According to r²SCAN, Mg3TiNi2 in Fd-3m has a resistivity rise at 300 K of 0.38 % per K, a resistivity at 77 K of 3.2 μΩ cm, a resistivity of 8nm wire along best of three axes at 300 K of 51 μΩ cm, a current weighted mean free path at 300 K of 8.0 nm, a Drude lifetime at 300 K of 23 fs and an electronic thermal conductivity by Wiedemann Franz at 300 K of 25 W/(m K).
According to PBEsol with spin–orbit coupling, Mg3Ir in P6_3cm has a resistivity rise at 300 K of 0.36 % per K, a resistivity at 77 K of 2.5 μΩ cm, a resistivity of 8nm wire along best of three axes at 300 K of 25 μΩ cm, a current weighted mean free path at 300 K of 14 nm, a Drude lifetime at 300 K of 20 fs and an electronic thermal conductivity by Wiedemann Franz at 300 K of 50 W/(m K).
According to r²SCAN, Sc4RhGa12 in Im-3m has a resistivity rise at 300 K of 0.36 % per K, a resistivity at 77 K of 3.6 μΩ cm, a resistivity of 8nm wire along best of three axes at 300 K of 50 μΩ cm, a current weighted mean free path at 300 K of 9.6 nm, a Drude lifetime at 300 K of 13 fs and an electronic thermal conductivity by Wiedemann Franz at 300 K of 32 W/(m K).
According to PBEsol with spin–orbit coupling, Sr2Ca6Ir in Fm-3m has a resistivity rise at 300 K of 0.35 % per K, a resistivity at 77 K of 5.8 μΩ cm, a resistivity of 8nm wire along best of three axes at 300 K of 61 μΩ cm, a current weighted mean free path at 300 K of 12 nm, a Drude lifetime at 300 K of 32 fs and an electronic thermal conductivity by Wiedemann Franz at 300 K of 26 W/(m K).